First-principles data

formula & space group & method & cell volume V (hexagonal axes, 21 atoms) [Å³] \\
\hline
rhombohedral Bi2SF4 & R3m & r²SCAN+rVV10 & 323.6 \\